Computed values

According to r2SCAN, MgIr8Ga7 (Pm-3m) has a total magnetic moment of 0.00 μB/formula unit.
At the r2SCAN level, Nb4Co8Al3Si (P4/mmm) shows a total magnetic moment of 9.00 μB/formula unit.
According to TM, Mn4Fe3Ni (Fmmm) (remark: another spin order may be lower) has a total magnetic moment of 12.54 μB/formula unit.
According to r2SCAN, BaPdSbO6 (P312) has a total magnetic moment of 1.00 μB/formula unit.
According to r2SCAN, Co2Ir (P-3m1) has a total magnetic moment of 0.00 μB/formula unit.
At the r2SCAN level, Y2Pt3Ge3 (Im-3m) shows a total magnetic moment of 0.00 μB/formula unit.
At the r²SCAN+U level, Mn2OF3 (Cmcm) shows a total magnetic moment of 9.0 μB/formula unit.
At the r²SCAN+rVV10 level, CaAl2Se4 (Cccm) shows a total magnetic moment of 0.00 μB/formula unit.
At the r2SCAN level, SnSiAs2 (P2/m) shows a total magnetic moment of 0.00 μB/formula unit.
According to r2SCAN, Mg2TiNbO5N (P1) has a total magnetic moment of 0.00 μB/formula unit.
At the r²SCAN+rVV10 level, Hg2Te (Imm2) shows a total magnetic moment of 0.00 μB/formula unit.
At the r2SCAN level, Rb3BaH5 (P-3m1) shows a total magnetic moment of 0.00 μB/formula unit.
At the HSEsol level, Na2ZnSiTe4 (I-4) shows a total magnetic moment of 0.00 μB/formula unit.
According to r2SCAN, LuNi5 (P6/mmm) has a total magnetic moment of 1.96 μB/formula unit.
According to HSE06, RbYO2 (P6_3/mmc) has a total magnetic moment of 0.00 μB/formula unit.
According to r2SCAN, CsCl-type MnRh (remark: other calculations of this phase find no net moment) has a total magnetic moment of 4.14 μB/formula unit.
According to r²SCAN+rVV10, trigonal cesium antimony chloride (P-3m1) has a total magnetic moment of 0.00 μB/formula unit.
At the r2SCAN level, KFe2P4 (I4/mmm) shows a total magnetic moment of 0.00 μB/formula unit.
At the r2SCAN level, Cu3TaO4 (I-42m) shows a total magnetic moment of 0.00 μB/formula unit.
According to r2SCAN, W5Mo4 (I4/mmm) has a total magnetic moment of 0.00 μB/formula unit.
According to r2SCAN, Na3Mn2O4 (C2) (remark: the magnetic order is undecided) has a total magnetic moment of 1.00 μB/formula unit.
According to r2SCAN, Mn3Si2Te6 (P-31c) (remark: not the ground state) has a total magnetic moment of 15.00 μB/formula unit.
At the HSE06 level, CsK2BiF6 (Pmmm) shows a total magnetic moment of 0.00 μB/formula unit.
At the r2SCAN level, Hf2Mn4Si5 (Ibam) shows a total magnetic moment of 0.00 μB/formula unit.